Computed values

GaVO4 [Cmcm], V on Ga's site, in the growth that favours it most
functional: r2SCAN with HSE06 band edges
defect formation energy of the +2 charge state for E_F at the valence band edge: -3.35 eV
defect formation energy of the +1 charge state for E_F at the valence band edge: -2.14 eV
defect formation energy of the -1 charge state for E_F at the valence band edge: 4.01 eV

a-O-Ti (33.3 at.% Ti, balance O), N interstitial (Nᵢ), mean over sites, Fermi level at the valence band's top, against N2 molecules
functional: r²SCAN
remark: the same calculation in HSE06 failed its lab check; a learned potential made the glass
formation energy of the +1 charge state: 1.76 eV
formation energy of the 0 charge state: 3.30 eV
formation energy of the -1 charge state: 5.37 eV
formation energy of the -2 charge state: 8.27 eV
formation energy of the -3 charge state: 10.00 eV